Computed values

tetragonal Mo5Si3 (I4/mcm, No. 140) by r2SCAN, harmonic -> first phonon band gap edge ratio from r2SCAN (upper/lower, 1 when there is no gap) 1, r2SCAN-calculated energy of zero-point motion 45.7 meV atom⁻¹, r2SCAN vibrational entropy at 298 K 196.8 J/(mol K); vs experiment: standard entropy = 49.556 cal/(mol K) (298 K)